We ran rSCAN on cubic SnP2 (space group Pa-3, cubic) and found that its unit-cell volume is 252.7 Å³ and its number of formula units Z is 4.
When In4P3Sb (space group Amm2) is calculated with LDA, the unit-cell volume is 431.9 Å³, the number of formula units Z is 2 and the volume per atom is 27.00 Å³.